Computed values

r2SCAN meta-GGA predicts that Na3AlF6 in P21/c has a valence-band hole effective mass at an angle of 3° to the reciprocal axis c* of 20 m_e.
r2SCAN+rVV10 gives rhombohedral Mo2O11Ta2 in R-3m an effective mass of holes in the a–b plane of 2.4 m_e and a hole eff. mass (c direction) of 17 m_e.